First-principles data

## Sc2TiSnN in P4/mmm
r²SCAN results
magnetic moment: 0.00 μB/formula unit

## Ni$_{3}$Bi$_{2}$S$_{2}$ in I2$_{1}$3
r²SCAN results
magnetic moment: 0.00 μB/formula unit

## RbK2VSe3S in Pnma
r2SCAN+rVV10 results
magnetic moment: 0.00 μB/formula unit

## RbCr$_{3}$S$_{5}$ in C2/m
r²SCAN results
magnetic moment: 0.00 μB/formula unit

## GdAu$_{15}$Se$_{16}$ in P2/m
r2SCAN+rVV10 results
remark: the magnetic order is undecided
magnetic moment: 7.00 μB/formula unit

## Hf$_{2}$ON$_{2}$ in P1
r2SCAN+rVV10 results
magnetic moment: 0.00 μB/formula unit

## Y12Fe3In2 in I4/mmm
r²SCAN results
magnetic moment: 0.00 μB/formula unit

## CuPt-ordered Ga$_{2}$AsP
r2SCAN+rVV10 results
magnetic moment: 0.00 μB/formula unit

## CaFeN in P4$_{2}$/mmc
r²SCAN results
magnetic moment: 0.00 μB/formula unit

## NbON in I41md
r²SCAN results
magnetic moment: 0.00 μB/formula unit

## TiVZn4 in F-43m
HSE results
remark: not the ground state
magnetic moment: 2.93 μB/formula unit

## HoMnO3 in P63cm
MS2 results
remark: in its own antiferromagnetic order; 4f moments left out
magnetic moment: 0.00 μB/formula unit

## Ta2MoZnGa in Cmmm
r2SCAN+rVV10 results
magnetic moment: 0.00 μB/formula unit

## Rb$_{2}$Pd$_{3}$S$_{4}$ in Fmmm
r²SCAN results
magnetic moment: 0.00 μB/formula unit

## Sn$_{2}$H$_{3}$CPO$_{3}$Cl$_{2}$ in P$\bar{1}$
r2SCAN+rVV10 results
magnetic moment: 0.00 μB/formula unit

## C$_{6}$N$_{4}$S$_{2}$Cl$_{2}$ in P2$_{1}$/c
r2SCAN+rVV10 results
magnetic moment: 0.00 μB/formula unit